Calculated properties

When the Mössbauer signal from 121Sb nuclei in HgAg5SbO6 (P-31c) is calculated with r2SCAN, the Sb Mössbauer isomer shift with respect to InSb is 7.17 mm/s, the Sb quadrupole coupling constant is 0.29 mm/s, the Vzz at the Sb nucleus is -0.65 ×10²¹ V/m² and the antimony electric field gradient (EFG) asymmetry parameter is 0.00.
When the 121Sb Mössbauer spectrum of Pb2YSbO6 (C2/c) is calculated with r2SCAN, the Sb Mössbauer isomer shift with respect to InSb is 8.29 mm/s, the Sb quadrupole coupling constant is -1.52 mm/s, the Vzz at the Sb nucleus is 3.48 ×10²¹ V/m² and the antimony electric field gradient (EFG) asymmetry parameter is 0.27.